{"compound": "indium gallium antimonide (In2GaSb3)", "space_group": "P3m1", "method": "GGA-PBEsol", "volume of the conventional unit cell [Å³]": 195.8, "number of formula units Z": 1, "volume per atom [Å³]": 32.63}
{"compound": "C12H8Eu2N4O14", "space_group": "C2/c", "method": "r²SCAN+rVV10", "volume of the conventional unit cell [Å³]": 1787, "number of atoms in the cell": 160}
{"compound": "Cu-In compound Cu2In", "space_group": "C2/c", "method": "GGA-PBEsol", "volume of the conventional unit cell (12 atoms) [Å³]": 174.5}
{"compound": "C6Cl2Sb2S4", "space_group": "P2_1/c", "method": "rVV10", "volume of the conventional unit cell [Å³]": 635.9, "number of atoms in the cell": 28}
{"compound": "Y-Mo-Sn compound Y2Mo3Sn4", "space_group": "Immm", "method": "r²SCAN", "volume of the conventional unit cell [Å³]": 821.5, "number of formula units Z": 4}
{"compound": "francium lutetium sulfide (FrLuS2)", "space_group": "P6_3/mmc", "method": "r²SCAN", "volume of the conventional unit cell (8 atoms) [Å³]": 228.6, "volume per atom [Å³]": 28.58}
{"compound": "Zr-Pt-Ru-Zn compound ZrPtRuZn", "space_group": "F-43m", "method": "r²SCAN", "volume of the conventional unit cell [Å³]": 251.9, "number of atoms in the cell": 16}
{"compound": "Sr5TaSb3O15", "space_group": "P3m1", "method": "GGA-PBEsol", "volume of the conventional unit cell (Z = 1) [Å³]": 319.1, "volume per atom [Å³]": 13.30}
{"compound": "CrPSe3", "space_group": "Cmc2_1", "method": "r²SCAN", "volume of the conventional unit cell (Z = 8) [Å³]": 926.8}
{"compound": "iron cobalt gallium carbide (Fe2CoGaC)", "space_group": "C2/m", "method": "r²SCAN", "volume of the conventional unit cell [Å³]": 109.9, "number of formula units Z": 2}
{"compound": "perovskite TmCrO3", "method": "r²SCAN", "volume of the conventional unit cell [Å³]": 212.4, "number of atoms in the cell": 20}
{"compound": "LaTiNS2", "space_group": "I2_12_12_1", "method": "MACE-MPA-0 (machine-learned potential)", "volume of the conventional unit cell (Z = 4) [Å³]": 363.6}
{"compound": "Co-Pd-Pt compound Co4PdPt3", "space_group": "Cm", "method": "EAM (force field)", "volume of the conventional unit cell [Å³]": 203.6, "number of formula units Z": 2}
{"compound": "platinum silicide (Pt2Si)", "space_group": "I4/mmm", "method": "r²SCAN", "volume of the conventional unit cell [Å³]": 92.64, "number of atoms in the cell": 6, "volume per atom [Å³]": 15.44}
{"compound": "Si3Te2S", "space_group": "P-3m1", "method": "r²SCAN+rVV10", "volume of the conventional unit cell (6 atoms) [Å³]": 129.4}
{"compound": "yttrium tungsten nitride (YWN3)", "space_group": "Pm", "method": "r²SCAN", "volume of the conventional unit cell (Z = 1) [Å³]": 76.43, "volume per atom [Å³]": 15.29}
{"compound": "Ba-Au-Al compound Ba2AuAl2", "space_group": "R-3m", "method": "HSE", "volume of the conventional unit cell (hexagonal axes, 15 atoms) [Å³]": 532.9}
{"compound": "Ca-Pd compound CaPd5", "space_group": "P6/mmm", "method": "GGA-PBEsol", "volume of the conventional unit cell [Å³]": 105.0, "number of atoms in the cell": 6}
{"compound": "GaBNSb", "space_group": "Pmc2_1", "method": "HSE12", "volume of the conventional unit cell [Å³]": 137.5, "number of atoms in the cell": 8}
{"compound": "MgGeP2", "space_group": "Pna21", "method": "r²SCAN", "volume of the conventional unit cell [Å³]": 354.2, "number of atoms in the cell": 16}
{"compound": "zirconium titanium telluride (ZrTiTe4)", "space_group": "C2/m", "method": "r²SCAN+D3(BJ)", "volume of the conventional unit cell [Å³]": 692.6, "number of formula units Z": 4}
{"compound": "A15 Nb3Bi", "method": "r²SCAN", "volume of the conventional unit cell [Å³]": 153.4, "number of formula units Z": 2, "volume per atom [Å³]": 19.18}
{"compound": "Nb-V-Mn compound NbVMn6", "space_group": "Pm", "method": "r²SCAN", "volume of the conventional unit cell (Z = 1) [Å³]": 116.4, "volume per atom [Å³]": 14.55}
{"compound": "zincblende Si0.5Ge0.5", "space_group": "F-43m", "method": "r²SCAN", "volume of the conventional unit cell (8 atoms) [Å³]": 170.3, "volume per atom [Å³]": 21.29}
{"compound": "K2Ba3Sr3", "space_group": "R3m", "method": "GGA-PBE", "volume of the conventional unit cell (hexagonal axes) [Å³]": 1502, "number of atoms in the cell": 24}
{"compound": "AuGaSe2O8", "space_group": "C2/m", "method": "r²SCAN", "volume of the conventional unit cell (Z = 2) [Å³]": 364.5}
{"compound": "lithium thallium sulfide (LiTlS)", "space_group": "P3m1", "method": "GGA-PBEsol", "volume of the conventional unit cell [Å³]": 67.98, "number of atoms in the cell": 3}
{"compound": "ζ-V2O5", "space_group": "C2/m", "method": "r²SCAN", "volume of the conventional unit cell (42 atoms) [Å³]": 523.7}
{"compound": "calcium zinc oxide (Ca2ZnO3)", "space_group": "Immm", "method": "SevenNet-l3i5 (machine-learned potential)", "volume of the conventional unit cell [Å³]": 158.1, "number of formula units Z": 2}
{"compound": "titanium tin oxide (Ti3Sn7O20)", "space_group": "Cmmm", "method": "r²SCAN+rVV10", "volume of the conventional unit cell (60 atoms) [Å³]": 690.6}
{"compound": "KZrAsO5", "space_group": "C2/c", "method": "r²SCAN+rVV10", "volume of the conventional unit cell [Å³]": 460.5, "number of atoms in the cell": 32}
{"compound": "Chevrel-phase PbMo6S8", "method": "r²SCAN", "volume of the conventional unit cell (hexagonal axes, 45 atoms) [Å³]": 864.0}